First-principles data

formula; theory; remark; result
SiTe2(0001)/AlAs(110); r2SCAN+rVV10; this method failed a lab check: work of separation; work of interfacial separation 0.33 J m⁻²
Ag3Sn(001)/SnSe(100) (Pnma); r2SCAN+rVV10; this method failed a lab check: work of separation; work of interfacial separation 0.68 J m⁻²
ZnTe(110)/AlInAs2(100) [zincblende (110)], coincidence cell 3; r2SCAN+rVV10; -; "work of separation (WoS) 0.54 J m⁻²; shortest interfacial contact distance 2.41 Å; interface dipole potential step -0.17 eV"
Ta3S2(010)/c-BN(110); r2SCAN+rVV10; this method failed a lab check: work of separation; work of interfacial separation 0.29 J m⁻²
CaTiO3(010)/HfS3(001); r2SCAN+rVV10; -; "work of interfacial separation 0.418 J m⁻²; shortest interfacial contact distance 2.88 Å; interface dipole barrier 0.590 eV"
Pnma LaFeO3(100) on Fm-3m ThO2(110); r2SCAN+rVV10; -; "work of interfacial separation 1.58 J m⁻²; shortest interfacial contact distance 2.34 Å; interface dipole barrier 1.58 eV"
ZnTe(110)/ScNiSb(110); r2SCAN+rVV10; -; "work of interfacial separation 1.71 J m⁻²; shortest interfacial contact distance 2.60 Å; interface dipole barrier -0.00523 eV"
P63/mmc TaS2(0001) on Fm-3m SrSe(100); r2SCAN+rVV10; this method failed a lab check: work of separation; work of interfacial separation 0.444 J m⁻²